Calculated properties

compound; space group; method; result
Si2GeSn; P-4m2; vdW-DF-cx; volume of the conventional unit cell (4 atoms) 99.06 Å³
ordered Mg0.75Zn0.25O; Pmm2; DFT (r2SCAN); "volume of the conventional unit cell (8 atoms) 88.37 Å³; volume per atom 11.05 Å³"
Sb3Te2S2; C2/m; r2SCAN+rVV10; "volume of the conventional unit cell 414.1 Å³; number of formula units Z 2"
ordered Mg0.5Zn0.5O; R-3m; SevenNet-0 (machine-learned potential); "volume of the conventional unit cell (hexagonal axes) 119.1 Å³; number of atoms in the cell 12"